Simulation summary

TlAu(SeO4)2 (space group C2/m) was studied in r²SCAN, where its atomic volume equals 15.6 Å³ per atom.
Within GGA-PBEsol, WMoN (space group I-4m2) is found to have a crystal density of 13.74 g cm⁻³, a mean nearest-neighbor separation of 2.085 Å, a lattice parameter a of 4.227 Å, a c-axis length of 7.948 Å and an average of the 6 shortest interatomic distances from the N site of 2.106 Å.
Within PW91, MgPbSSe (space group R3m) is found to have a calculated largest gap near EF of 0.790 eV and a calculated energy of the lowest unoccupied state relative to the highest occupied state of 0.790 eV.
Within r2SCAN, averaged at 300 K, CaNH (space group R3m) is found to have a mean hole effective mass mh* of 0.84 m_0.
In3TaF6 (space group P-31m) was studied in r2SCAN+rVV10, where its magnetic moment per atom equals 0.00 Bohr magnetons per atom.
Within PET-OMat-S (machine-learned potential), CaCP2 (space group R-3m) is found to have a bulk elastic modulus of 29 GPa.
Within r2SCAN+rVV10, Li4CdP2 (space group R3m) is found to have a crystal density of 3.12 g cm⁻³, a formation energy with respect to competing phases of 7 meV per atom and a cohesive energy of 2.81 eV atom⁻¹.
Be2CoO3 (space group Cmc2_1) (double counting: following, kelvin: 600) was studied in PBEsol+DMFT at 600 K, where its spectral weight on magnetic ions normalised to the total at the poorer edge of the DMFT energy gap, assigned 0 if there is no gap or a broad band sets it equals 89 % and its average long-lived magnetic moment of the Co atoms from DMFT equals 2.9 μ_B.